Rb6HgS4 (P63mc) was studied in r²SCAN+rVV10, where its formation energy equals -1.2 eV atom⁻¹. Within r²SCAN+rVV10, LiSiN (Cmcm) is found to have a formation energy of -0.9 eV atom⁻¹. RhPtAgAl3 (P4mm) was studied in PET-OMat-S (machine-learned potential), where its formation energy equals -0.7 eV atom⁻¹. Within r²SCAN, zinc-blende calcia (spin-paired calculation) is found to have a formation energy of -3.0 eV atom⁻¹. Experimentally, CaO (lime, Fm-3m) has a formation enthalpy of -635.09 kJ/mol, or -3.2911 eV/atom (298 K, calorimetry). Within r²SCAN, LaY4N5 (C2/m) is found to have a formation energy of -1.8 eV atom⁻¹. RbOCN (Pbcm) was studied in r²SCAN+rVV10, where its formation energy equals -1.1 eV atom⁻¹. Cs2PbI2Cl2 (I4/mmm) was studied in r²SCAN+rVV10, where its formation energy equals -1.7 eV atom⁻¹. Pb3Sb2Te2S4 (R-3m) was studied in r²SCAN+rVV10, where its formation energy equals -0.4 eV atom⁻¹.